monoclinic Cu2 Sc8 Zn1 [#12]
functional: r²SCAN
electron occupation of the 3d subshell per scandium atom: 1.9
occupied Sc 3d band center relative to the Fermi level: -1.12 eV
electron occupation of the 3d subshell per copper atom: 9.7
occupied Cu 3d band center relative to the Fermi level: -3.31 eV
electron occupation of the 3d subshell per zinc atom: 9.9
occupied Zn 3d band center relative to the Fermi level: -7.22 eV

Mg2SrS3 [P-3m1]
functional: WC
calculated smallest valence-to-conduction band gap at the same k-point: 2.815 eV

tetragonal Nb2 Ni1 Ru1 Sn2 [#122]
functional: r²SCAN
Froehlich coupling parameter of the electron polaron: 0.225
electron polaron stabilization energy: 7.6 meV
polaron-renormalized electron effective mass: 0.77 m_e
Fröhlich polaron coupling constant for holes: 0.176
binding energy E_pol of a hole polaron: 6.0 meV
polaron mass for holes: 0.49 m_e

LaTlSe2 [R-3m]
functional: GGA-PBEsol
atomic volume: 30.8 Å^3/atom